{"formula": "Rb₃SrZn₂F₉", "sg": "P3̄m1", "xc": "r2SCAN", "m_e* (DOS) [m_e]": 0.50, "effective density of states for electrons at T = 300 K [cm^-3]": 8.8e+18, "ΔE to next CB [eV]": 2.66, "hole effective mass m_p* [m_e]": 2.5, "density-of-states mass m_d* for holes [m_e]": 12, "effective density of states in the valence band at 300 K [cm^-3]": 1.1e+21}
{"formula": "Al₂MoO₆", "sg": "P4₂/mnm", "xc": "r2SCAN shifted to the HSE06 gap", "static index of refraction (electronic only)": 2.31, "ion-clamped dielectric constant": 5.34, "n at 589 nm": 2.45, "birefringence Δn at long wavelengths": 0.142, "Δn at 589 nm": 0.148, "energy at which direct absorption first reaches 1 per micrometre [eV]": 3.12}
{"formula": "ErNi₂Al₃", "sg": "P6/mmm", "case": "Bᵢ", "xc": "r2SCAN", "remark": "4f moments left out", "binding energy of a single interstitial B atom [eV]": -1.05, "ΔV_rel(B_i) [Å^3]": 3.4, "change in total magnetic moment of the cell on adding one B atom [μB]": 0.00}
{"formula": "Bi₄O₅S", "sg": "P1̄", "xc": "r2SCAN+rVV10", "computed minimum direct energy gap [eV]": 1.73}